DFT results

Crystal, Space group, System, Functional, Remark, Result
tetragonal BaPdZnSi2, I-4m2, -, r²SCAN, -, "ωp 4.90 eV; vF,rms 6.95 ×10⁵ m/s; resistivity–mean free path product (ρλ) 14.6 ×10⁻¹⁶ Ω m²; minimum plasma energy ħω_p 4.73 eV; ωp,max 5.23 eV; ρλ along the most favorable axis 13.2 ×10⁻¹⁶ Ω m²"
monoclinic lead hafnium oxide (PbHfO3), P2_1/m, "Sb(Pb) center, 12.5% Sb", GGA-PBEsol, doubtful, total spin moment ms of the cell 0.311 μB; maximum local spin moment 0.011 μB